Computed values

Crystal  Space group  Method  Result
NbP4O12  C2/c  r2SCAN shifted to the HSE06 gap  computed onset–gap separation (E_onset − E_gap) 0.52 eV; direct optical absorption onset E_onset at 10 μm⁻¹ 5.36 eV; direct-transition absorption coefficient α(589 nm) 0.00 per μm; ideal solar conversion efficiency of a 0.5 micron thick PV cell without phonon-assisted absorption 1.9 %
Y2ZrSe5  Cmcm  r2SCAN+rVV10 shifted to the HSE06 gap  computed onset–gap separation (E_onset − E_gap) 0.31 eV; direct optical absorption onset E_onset at 10 μm⁻¹ 2.48 eV; direct-transition absorption coefficient α(589 nm) 0.71 per μm; ideal solar conversion efficiency of a 0.5 micron thick PV cell without phonon-assisted absorption 16.9 %
C16H20S2Si2  P2_1/c  r2SCAN+rVV10 shifted to the HSE06 gap  computed onset–gap separation (E_onset − E_gap) 0.01 eV; direct optical absorption onset E_onset at 10 μm⁻¹ 3.00 eV; direct-transition absorption coefficient α(589 nm) 0.00 per μm
C14H15N5O4  P-1  r2SCAN+rVV10 shifted to the HSE06 gap  computed onset–gap separation (E_onset − E_gap) 1.26 eV; direct optical absorption onset E_onset at 10 μm⁻¹ 3.36 eV; direct-transition absorption coefficient α(589 nm) 0.097 per μm; ideal solar conversion efficiency of a 0.5 micron thick PV cell without phonon-assisted absorption 4.7 %
PbPaWO6  P-31c  r2SCAN shifted to the HSE06 gap  computed onset–gap separation (E_onset − E_gap) 0.12 eV; direct optical absorption onset E_onset at 10 μm⁻¹ 1.45 eV; direct-transition absorption coefficient α(589 nm) 0.37 per μm; ideal solar conversion efficiency of a 0.5 micron thick PV cell without phonon-assisted absorption 25.6 %
Ba5In4Sb6  Pmmn  r2SCAN+rVV10 shifted to the HSE06 gap  computed onset–gap separation (E_onset − E_gap) 0.34 eV; direct optical absorption onset E_onset at 10 μm⁻¹ 1.67 eV; direct-transition absorption coefficient α(589 nm) 32 per μm; ideal solar conversion efficiency of a 0.5 micron thick PV cell without phonon-assisted absorption 19.6 %
Sr2RhRuO6  R-3  r2SCAN shifted to the HSE06 gap  computed onset–gap separation (E_onset − E_gap) 0.11 eV; direct optical absorption onset E_onset at 10 μm⁻¹ 1.60 eV; direct-transition absorption coefficient α(589 nm) 47 per μm; ideal solar conversion efficiency of a 0.5 micron thick PV cell without phonon-assisted absorption 29.5 %
Fe2VBr8  C2/m  r2SCAN+U+rVV10 shifted to the HSE06 gap  computed onset–gap separation (E_onset − E_gap) 0.30 eV; direct optical absorption onset E_onset at 10 μm⁻¹ 2.32 eV; direct-transition absorption coefficient α(589 nm) 0.081 per μm; ideal solar conversion efficiency of a 0.5 micron thick PV cell without phonon-assisted absorption 14.0 %